First-principles data

MgZrSe$_{2}$ (space group P6$_{3}$/mmc); r²SCAN; largest ω$_{LO}$ among the polar modes: 346 cm⁻¹
Li$_{2}$CoW$_{2}$O$_{8}$ (space group P$\bar{1}$); r2SCAN+U and HSE06; largest ω$_{LO}$ among the polar modes: 964 cm⁻¹
La$_{4}$Al$_{2}$O$_{9}$ (space group P2$_{1}$/c); r²SCAN; largest ω$_{LO}$ among the polar modes: 888 cm⁻¹
Li3Sr2NbN4 (space group Pnnm); r²SCAN; largest ω$_{LO}$ among the polar modes: 801 cm⁻¹
Rb$_{4}$K$_{2}$Fe$_{2}$O$_{5}$ (space group C2/m); r2SCAN+U and HSE06; largest ω$_{LO}$ among the polar modes: 706 cm⁻¹
MgPdF$_{6}$ (space group R$\bar{3}$); r²SCAN; largest ω$_{LO}$ among the polar modes: 676 cm⁻¹
Ge2SeS3 (space group Cm); r2SCAN and r2SCAN+rVV10; largest ω$_{LO}$ among the polar modes: 441 cm⁻¹
K$_{2}$NiAs$_{2}$ (space group Cmcm); r2SCAN and r2SCAN+rVV10; largest ω$_{LO}$ among the polar modes: 337 cm⁻¹
SbP5 (space group Cm); r2SCAN and r2SCAN+rVV10; largest ω$_{LO}$ among the polar modes: 458 cm⁻¹
InAlS$_{3}$ (space group Cmc2$_{1}$); r2SCAN and r2SCAN+rVV10; largest ω$_{LO}$ among the polar modes: 426 cm⁻¹
cesium germanium triiodide (space group R3m); r2SCAN and r2SCAN+rVV10; largest ω$_{LO}$ among the polar modes: 169 cm⁻¹
BeAs$_{2}$ (space group C2/c); r²SCAN; largest ω$_{LO}$ among the polar modes: 599 cm⁻¹